{"compound": "Ca2MnWO6", "space_group": "P21/c", "method": "r2SCAN+U", "quadrupole coupling size (Mn) [MHz]": 8.04, "highest NQR line (Mn) [MHz]": 2.28, "field gradient Vzz (W) [×10²¹ V/m²]": -3.33, "field gradient's asymmetry (W)": 0.71}
{"compound": "monoclinic Rb2Gd4Cu4S9", "space_group": "C2/m, monoclinic", "method": "r²SCAN", "electrons per atom (filled shells, Rb 4p)": 6.0, "band centre from the valence band top (filled shells, Rb 4p) [eV]": -10.81, "electrons per atom (filled shells, Gd 5d)": 1.9, "electrons per atom (filled shells, Gd 4f)": 7.1, "band centre from the valence band top (filled shells, Gd 4f) [eV]": -4.88, "electrons per atom (filled shells, Cu 3d)": 9.7}
{"compound": "Sc2Rh3Au3", "space_group": "Pmmm", "method": "r²SCAN", "reflectance (450 nm) [%]": 61, "reflectance (550 nm) [%]": 62, "reflectance (633 nm) [%]": 60, "reflectance (650 nm) [%]": 59}
{"compound": "monoclinic Tl2ReCl2F4", "space_group": "C2/m, monoclinic", "method": "r2SCAN+rVV10", "electron density of states mass [m_e]": 6.4, "effective density of conduction states at 300 K [per cm³]": 4.1e+20, "distance to the next conduction band of its spin [eV]": 0.00, "hole mass [m_e]": 24, "hole density of states mass [m_e]": 19, "effective density of valence states at 300 K [per cm³]": 2e+21}